DFT results

PBEsol gives SnHgPbZnS$_{4}$ in Pmm2, orthorhombic a calculated bandgap of 0.00 eV.
HSE06 predicts that ZnHoCsTe$_{3}$ in Cmcm, orthorhombic has a high-frequency dielectric constant of 5.92, a refractive index of 2.43, a n$_{max}$ − n$_{min}$ of 0.386, a R (below E$_{g}$) of 0.174 and an electronic polarizability of 31.3 Å³ per formula unit.
LDA gives GaZr$_{2}$C in R3m, rhombohedral a density of states within about 0.2 eV of the Fermi energy of 0.392 states/eV per atom and a mean magnitude of the group velocity on the Fermi surface of 4.441 10⁵ m/s.
r2SCAN predicts that TaBiSr$_{2}$O$_{6}$ in C2/m, monoclinic has an elastic constant C$_{11}$ of 236 GPa, an elastic constant C$_{12}$ of 66.8 GPa, an elastic constant C$_{13}$ of 108 GPa, an elastic constant C$_{22}$ of 216 GPa, an elastic constant C$_{23}$ of 116 GPa and an elastic constant C$_{33}$ of 233 GPa.
rev-vdW-DF2 gives the (100) surface plane of Hg$_{2}$CdSTe$_{2}$ in Imm2, orthorhombic (11.2 Å film) (remark: doubtful: it includes the strain energy of another functional's geometry) a surface energy of 0.28 J m-2.
r2SCAN+rVV10 gives cubic PrH$_{2}$(111) on hexagonal Zr$_{5}$Al$_{3}$C(10$\bar{1}$0) a work of separation of 1.77 J m-2, a shortest distance across the interface of 1.87 Å and a contact potential difference V$_{CPD}$ of -1.68 eV.
r2SCAN gives CoHf$_{2}$Sc in Cmcm, orthorhombic a calculated E$_{g}$^SOC of 0.00 eV.
HSE06 gives ZnAg$_{2}$ in I4/mmm, tetragonal (+1.2% biaxial strain in the (100) plane) a lowest optical phonon frequency at Γ (imaginary shown as negative) of 84.37 cm⁻¹.
r2SCAN predicts that W$_{5}$VTa$_{6}$ in Immm, orthorhombic has a principal EFG component V$_{zz}$ at the V site of 0.33 ×10²¹ V/m², an asymmetry parameter of the electric field gradient at V of 0.59, an absolute value of the nuclear quadrupole coupling constant of vanadium of 0.413 MHz and a max. NQR freq. (V) of 0.085 MHz.
r2SCAN gives NiRu2B2 in P4/mbm an average interband ε₂ between 800 and 2500 nm of 57.
r2SCAN+rVV10 gives BaGdAuSe3 in Cmcm a mean energy of the filled gold 5d states measured from the valence band edge of -3.87 eV, a Se 4p PDOS per atom integrated over occupied states of 4.9 and a mean energy of the filled selenium 4p states measured from the valence band edge of -2.57 eV.
r2SCAN, from the Fermi surface predicts that Y$_{3}$S$_{4}$ in Pm$\bar{3}$m, cubic has a mean free-carrier plasma frequency ω$_{pl}$ of 3.87 eV.
MACE-MPA-0 (machine-learned potential) gives BiSnBa$_{2}$O$_{6}$ in Fm$\bar{3}$m, cubic a lowest optical phonon frequency at Γ (imaginary shown as negative) of -108.1 cm⁻¹.
r2SCAN predicts that AgSn2(PO4)3 in R-3c has a distance to the convex hull of 0.0 meV/atom, a cohesion energy of 5.05 eV/atom, a density ρ of 4.28 g/cm³ and a spin-orbit-corrected formation energy per atom of -2.064 eV/atom.
r2SCAN+rVV10 gives Pm-3m CoAl(110) on P-62m CaAgAs(10-10) (remark: this method failed a lab check: work of separation) a work of separation of 2.18 J m-2.
r2SCAN gives Pt$_{3}$Ir$_{6}$Ti$_{7}$N$_{3}$ in Pm$\bar{3}$m, cubic a volume per atom of 13.2 Å³ per atom.